Q: What does hybrid DFT (HSE06) give for interstitial vanadium (V, which isn't a vacancy) in diamond cubic Si in Fd-3m?
A: The (2+/1+) defect level above the top of the valence band is 0.43 eV, the (2+/1+) defect level below the bottom of the conduction band is 0.71 eV, the (1+/0) defect level above the top of the valence band is 0.98 eV and the (1+/0) defect level below the bottom of the conduction band is 0.17 eV.

Q: What does r2SCAN+rVV10 with HSE06 band edges give for a F substitutional on Se in ordered CdTe0.25Se0.75 in R3m, No. 160 (3a (0, 0, 0.06)) (remark: further charges may be stable)?
A: The (1+/1-) defect level above the top of the valence band is 0.88 eV and the (1+/1-) defect level below the bottom of the conduction band is 0.04 eV.

Q: What does hybrid DFT (HSE06) give for Mg on Li's site in Li2B6O9F2 in Cc (site 4a at 0.08 0.25 0.17)?
A: The (1+/1-) defect level above the top of the valence band is 5.76 eV, the (1+/1-) defect level below the bottom of the conduction band is 2.35 eV, the (1-/3-) defect level above the top of the valence band is 7.36 eV and the (1-/3-) defect level below the bottom of the conduction band is 0.75 eV.

Task: estimate the hybrid DFT (HSE06) result for a Cr substitutional on Mg in BaMgO2 in Cmcm, No. 63.
Answer: (3+/2+) defect level above the top of the valence band 0.34 eV, (3+/2+) defect level below the bottom of the conduction band 4.34 eV, (2+/1+) defect level above the top of the valence band 2.34 eV, (2+/1+) defect level below the bottom of the conduction band 2.35 eV, (1+/0) defect level above the top of the valence band 3.31 eV and (1+/0) defect level below the bottom of the conduction band 1.37 eV

Q: What does r2SCAN+rVV10 with HSE06 band edges give for Sn on Bi's site in Bi2WO4(TeO3)2 in C2/c?
A: The (1+/1-) defect level above the top of the valence band is 2.06 eV and the (1+/1-) defect level below the bottom of the conduction band is 1.85 eV.

Q: What does hybrid DFT (HSE06) give for a native Sr interstitial in SrSnO3 in Cmcm, No. 63 (remark: further charges may be stable)?
A: The (2+/0) defect level above the top of the valence band is 3.47 eV and the (2+/0) defect level below the bottom of the conduction band is 0.66 eV.

Q: What does r2SCAN with HSE06 band edges give for the In vacancy in Mg2InPN4 in Pmn21, No. 31?
A: The (2-/3-) defect level above the top of the valence band is 2.32 eV and the (2-/3-) defect level below the bottom of the conduction band is 0.90 eV.

Task: estimate the hybrid DFT (HSE06) result for a H interstitial defect adjacent to a S substitutional on O in monoclinic HfO2 in P21/c, No. 14 (remark: S_O–H_i(+7) is lower with its parts further apart; S_O–H_i(+7) may not be converged; S_O–H_i(+5) may not be converged; a level of S_O–H_i may be missing).
Answer: (7+/5+) defect level above the top of the valence band 0.81 eV and (7+/5+) defect level below the bottom of the conduction band 4.88 eV

Task: estimate the DD-RSH-CAM result for Nb on Si's site in Zn2Si2As3P in C2.
Answer: (1+/0) defect level above the top of the valence band 0.43 eV, (1+/0) defect level below the bottom of the conduction band 1.37 eV, (0/1-) defect level above the top of the valence band 1.23 eV and (0/1-) defect level below the bottom of the conduction band 0.57 eV

Q: What does r2SCAN with HSE06 band edges give for a Be substitutional on B in K4B10O15(OH)4 in C2/c, No. 15 (8f (0.04, 0.34, 0.83)) (remark: further charges may be stable)?
A: The (0/1-) defect level above the top of the valence band is 1.78 eV and the (0/1-) defect level below the bottom of the conduction band is 5.23 eV.

Task: estimate the hybrid DFT (HSE06) result for antisite Mo on the Te sublattice in Zn2MoO4(TeO3) in P21, No. 4.
Answer: (2+/1+) defect level above the top of the valence band 2.58 eV, (2+/1+) defect level below the bottom of the conduction band 2.22 eV, (1+/0) defect level above the top of the valence band 3.46 eV, (1+/0) defect level below the bottom of the conduction band 1.34 eV, (0/1-) defect level above the top of the valence band 4.23 eV and (0/1-) defect level below the bottom of the conduction band 0.56 eV

Q: What does r2SCAN with HSE06 band edges give for a native O interstitial in Cs2I4O11 in P21/c, No. 14?
A: The (2+/1+) defect level above the top of the valence band is 1.39 eV and the (2+/1+) defect level below the bottom of the conduction band is 2.94 eV.

Q: What does r2SCAN+rVV10 with HSE06 band edges give for a Mg substitutional on In in chalcopyrite AgInSe2?
A: The (0/1-) defect level above the top of the valence band is 0.05 eV and the (0/1-) defect level below the bottom of the conduction band is 0.88 eV.

Q: What does r2SCAN with HSE06 band edges give for Cu vacancy in LaCuHf2N4 in Cmcm?
A: The (0/1-) defect level above the top of the valence band is 0.00 eV and the (0/1-) defect level below the bottom of the conduction band is 1.00 eV.

Task: estimate the r2SCAN+rVV10 with HSE06 band edges result for interstitial K in KDyS2 in R-3m (remark: 4f levels left out).
Answer: (1+/0) defect level above the top of the valence band 3.15 eV and (1+/0) defect level below the bottom of the conduction band 0.06 eV

Q: What does hybrid DFT (HSE06) give for the Ti vacancy in Ba2Ti4O9F2 in C2/m, No. 12 (Wyckoff position 4i (0.17, 0, 0.23))?
A: The (2+/1+) defect level above the top of the valence band is 0.99 eV, the (2+/1+) defect level below the bottom of the conduction band is 3.13 eV, the (1+/0) defect level above the top of the valence band is 1.32 eV, the (1+/0) defect level below the bottom of the conduction band is 2.80 eV, the (0/1-) defect level above the top of the valence band is 1.44 eV and the (0/1-) defect level below the bottom of the conduction band is 2.68 eV.

Q: What does DD-RSH-CAM give for an Y substitutional on Th in Rb4ThMo4O16 in C2/c, No. 15?
A: The (1+/0) defect level above the top of the valence band is 2.41 eV, the (1+/0) defect level below the bottom of the conduction band is 4.84 eV, the (0/1-) defect level above the top of the valence band is 2.66 eV and the (0/1-) defect level below the bottom of the conduction band is 4.59 eV.

Task: estimate the r2SCAN with HSE06 band edges result for an Al substitutional on Sn in cubic SnO2 in Pa-3, No. 205 (remark: further charges may be stable).
Answer: (2+/1+) defect level above the top of the valence band 0.91 eV and (2+/1+) defect level below the bottom of the conduction band 1.66 eV

Task: estimate the r2SCAN with HSE06 band edges result for a native F interstitial in cubic perovskite CsCaF3 in Pm-3m, No. 221.
Answer: (1+/0) defect level above the top of the valence band 0.61 eV, (1+/0) defect level below the bottom of the conduction band 8.63 eV, (0/1-) defect level above the top of the valence band 2.71 eV and (0/1-) defect level below the bottom of the conduction band 6.53 eV

Task: estimate the hybrid DFT (HSE06) result for Li on Zn's site in Ba2ZnGe2O7 in P-421m.
Answer: (1+/0) defect level above the top of the valence band 0.58 eV, (1+/0) defect level below the bottom of the conduction band 4.46 eV, (0/1-) defect level above the top of the valence band 1.01 eV and (0/1-) defect level below the bottom of the conduction band 4.03 eV

Task: estimate the DD-RSH-CAM result for the S vacancy in BiInS3 in P21/m, No. 11 (2e Wyckoff site, (x, y, z) = (0.75, 0.25, 0.48)) (remark: further charges may be stable).
Answer: (2+/0) defect level above the top of the valence band 1.17 eV and (2+/0) defect level below the bottom of the conduction band 0.91 eV

Q: What does hybrid DFT (HSE06) give for a C substitutional on N in Mg2ZnN2 in I4/mmm, No. 139?
A: The (3+/2+) defect level above the top of the valence band is 0.24 eV, the (3+/2+) defect level below the bottom of the conduction band is 1.09 eV, the (0/1-) defect level above the top of the valence band is 0.96 eV and the (0/1-) defect level below the bottom of the conduction band is 0.37 eV.

Q: What does hybrid DFT (HSE06) give for the O vacancy in Ba4RhSbO8 in Cmmm, No. 65 (Wyckoff position 4j (0, 0.35, 0.5)) (remark: further charges may be stable)?
A: The (2+/1+) defect level above the top of the valence band is 0.05 eV, the (2+/1+) defect level below the bottom of the conduction band is 1.80 eV, the (1+/0) defect level above the top of the valence band is 0.19 eV and the (1+/0) defect level below the bottom of the conduction band is 1.65 eV.

Q: What does r2SCAN+rVV10 with HSE06 band edges give for a H interstitial defect in Cu3TaTe4 in P-43m, No. 215?
A: The (1+/0) defect level above the top of the valence band is 0.52 eV, the (1+/0) defect level below the bottom of the conduction band is 1.19 eV, the (0/1-) defect level above the top of the valence band is 0.90 eV and the (0/1-) defect level below the bottom of the conduction band is 0.82 eV.